Simulation summary

SrSO4 in #88 by r²SCAN -> net moment per formula unit 0.00 μB
LiCa3Ni in #11 by r²SCAN -> net moment 0.00 μB per formula unit
Cu2CrScO4 in #12 by AM05 -> magnetic moment 0.00 μB/formula unit
Ta3Nb2S2 in #139 by PBEsol -> magnetic moment 0.00 μB per formula unit
HfMo2TiO8 in #10 by r²SCAN (remark: another spin order may be lower) -> net magnetic moment per formula unit 4.00 μB
ZrNi4Cd in #186 by r²SCAN -> magnetic moment per formula unit 0.00 μB
Ba4Cu5Ag in #38 by r²SCAN -> net moment 0.00 μB per formula unit
Ti2RuNi2Pt5 in #123 by N12 -> total spin moment 0.36 μB/formula unit
Sr2NiPd in #194 by HSE06 -> net magnetic moment 0.32 μB/formula unit
Cs3Co2F9 in #15 by HSE06 -> net magnetic moment per formula unit 0.00 μB
LiPaO3 in #161 by PBEsol -> net magnetic moment 0.00 μB per formula unit
MgZrIr2Sb2 in #115 by r²SCAN -> magnetic moment per formula unit 0.00 μB
ScTcB2 in #109 by r²SCAN -> net moment 0.00 μB per formula unit
Mo2PN4 in R-3m by r²SCAN+rVV10 (remark: the magnetic order is undecided) -> net magnetic moment 0.00 μB/formula unit
CuGaSiSe4 in I-4 by r²SCAN+rVV10 -> total magnetic moment 0.00 μB per formula unit
Fe2Co2PdNi in #123 by PBEsol (remark: another spin order may be lower) -> magnetic moment per formula unit 10.05 μB
CsCu3O2 in #164 by r²SCAN -> magnetic moment per formula unit 0.00 μB
MgVI4 in #166 by r²SCAN+D3(BJ) -> magnetic moment per formula unit 3.0 μB
CuTa2S6 in #12 by rev-vdW-DF2 -> net magnetic moment 0.00 μB/formula unit
LaIr3 in #166 by revTPSS -> total magnetic moment 0.00 μB per formula unit
Li2CoMnO4 in #13 by PBE+U -> net moment 0.00 μB/formula unit
Mn2SbBi in P-6m2 by PBE -> total spin moment 6.77 μB per formula unit
LaCCl in C2/m by r²SCAN+rVV10 -> net moment per formula unit 0.00 μB
tolbachite (CuCl2) in C2/m by PBE+D3(BJ) (remark: other calculations of this phase find no net moment) -> net magnetic moment per formula unit 0.93 μB